Calculated properties

DFT-HSE06 predicts that stannite Cu₂HgSnSe₄ has a unit cell volume (16 atoms) of 398.2 Å³. DFT-r2SCAN gives orthorhombic Ca₃Ni₂Ge₃ (space group Cmcm) a unit cell volume (32 atoms) of 634.6 Å³. DFT-PBE gives orthorhombic Ge₂N₂O (space group Cmc2₁) a unit cell volume (Z = 4) of 285.7 Å³. r²SCAN+rVV10 predicts that orthorhombic TaIrSe₄ (space group Pmn2₁) has a unit cell volume of 526.3 Å³ and a number of formula units Z of 4.